First-principles data

CuAlO(AsO4) (P2_1/c, No. 14), absolute temperature 600 K
functional: r²SCAN
lattice contribution to the thermal conductivity: 3.4 W m⁻¹ K⁻¹
isotopically pure lattice thermal conductivity: 3.4 W m⁻¹ K⁻¹
lattice thermal conductivity at a grain size of 100 nm: 2.6 W m⁻¹ K⁻¹
phonon thermal diffusivity: 1.2 mm²/s
volumetric heat capacity at constant volume: 2.85 MJ/(m³ K)
Cv-weighted anharmonic phonon linewidth as % of frequency: 3.3

stannite Cu2HgSnSe4 (I-42m, No. 121), absolute temperature 300 K
functional: r²SCAN
κ_lat (a axis): 1.9 W m⁻¹ K⁻¹
lattice thermal conductivity along [010]: 1.9 W m⁻¹ K⁻¹
κL along c: 1.5 W m⁻¹ K⁻¹

CrS2 (R3m, No. 160), absolute temperature 300 K
functional: r2SCAN+rVV10
lattice contribution to the thermal conductivity: 49 W m⁻¹ K⁻¹
isotopically pure lattice thermal conductivity: 51 W m⁻¹ K⁻¹
lattice thermal conductivity at a grain size of 100 nm: 24 W m⁻¹ K⁻¹
phonon thermal diffusivity: 24 mm²/s
volumetric heat capacity at constant volume: 2.07 MJ/(m³ K)
Cv-weighted anharmonic phonon linewidth as % of frequency: 0.31

Ca2CuZn2As3 (P63/mmc), at 300 K
functional: r²SCAN
κ_lat (a axis): 4.7 W m⁻¹ K⁻¹
lattice thermal conductivity along [010]: 4.7 W m⁻¹ K⁻¹
κL along c: 2.1 W m⁻¹ K⁻¹

Y3(BO3)S3 (P-1), at 300 K
functional: r²SCAN
κ_lat (a axis): 3.7 W m⁻¹ K⁻¹
lattice thermal conductivity along [010]: 2.7 W m⁻¹ K⁻¹
κL along c: 3.0 W m⁻¹ K⁻¹

PtSnSe4 (C2/m), at 600 K
functional: r2SCAN+rVV10
κ_lat (a axis): 1.3 W m⁻¹ K⁻¹
lattice thermal conductivity along [010]: 12 W m⁻¹ K⁻¹
κL along c: 10 W m⁻¹ K⁻¹

Zn3Mn9O16 (P-4m2, No. 115), absolute temperature 300 K
functional: r2SCAN+U
lattice contribution to the thermal conductivity: 16 W m⁻¹ K⁻¹
isotopically pure lattice thermal conductivity: 16 W m⁻¹ K⁻¹
lattice thermal conductivity at a grain size of 100 nm: 8.2 W m⁻¹ K⁻¹
phonon thermal diffusivity: 5.4 mm²/s
volumetric heat capacity at constant volume: 2.90 MJ/(m³ K)
Cv-weighted anharmonic phonon linewidth as % of frequency: 1.5

Sr2CaBi2 (P-3m1, No. 164), absolute temperature 300 K
functional: r2SCAN+rVV10
lattice contribution to the thermal conductivity: 1.4 W m⁻¹ K⁻¹
isotopically pure lattice thermal conductivity: 1.4 W m⁻¹ K⁻¹
lattice thermal conductivity at a grain size of 100 nm: 1.0 W m⁻¹ K⁻¹
phonon thermal diffusivity: 1.3 mm²/s
volumetric heat capacity at constant volume: 1.06 MJ/(m³ K)
Cv-weighted anharmonic phonon linewidth as % of frequency: 3.4

Li3TaO4 (C2/m), at 300 K
functional: r²SCAN
lattice contribution to the thermal conductivity: 6.1 W m⁻¹ K⁻¹
isotopically pure lattice thermal conductivity: 6.2 W m⁻¹ K⁻¹
lattice thermal conductivity at a grain size of 100 nm: 5.1 W m⁻¹ K⁻¹
phonon thermal diffusivity: 1.8 mm²/s
volumetric heat capacity at constant volume: 3.34 MJ/(m³ K)
Cv-weighted anharmonic phonon linewidth as % of frequency: 7.2

RbNdW2O8 (C2/c), at 300 K
functional: r²SCAN
lattice contribution to the thermal conductivity: 2.8 W m⁻¹ K⁻¹
isotopically pure lattice thermal conductivity: 2.8 W m⁻¹ K⁻¹
lattice thermal conductivity at a grain size of 100 nm: 2.2 W m⁻¹ K⁻¹
phonon thermal diffusivity: 1.3 mm²/s
volumetric heat capacity at constant volume: 2.24 MJ/(m³ K)
Cv-weighted anharmonic phonon linewidth as % of frequency: 1.8

TiRhAs (F-43m), at 300 K
functional: r²SCAN
lattice contribution to the thermal conductivity: 32 W m⁻¹ K⁻¹
isotopically pure lattice thermal conductivity: 32 W m⁻¹ K⁻¹
lattice thermal conductivity at a grain size of 100 nm: 16 W m⁻¹ K⁻¹
phonon thermal diffusivity: 14 mm²/s
volumetric heat capacity at constant volume: 2.27 MJ/(m³ K)
Cv-weighted anharmonic phonon linewidth as % of frequency: 0.26

Cu3Mo2O8(OH)2 (P-1, No. 2), absolute temperature 300 K
functional: r²SCAN
κ_lat (a axis): 2.2 W m⁻¹ K⁻¹
lattice thermal conductivity along [010]: 2.2 W m⁻¹ K⁻¹
κL along c: 2.8 W m⁻¹ K⁻¹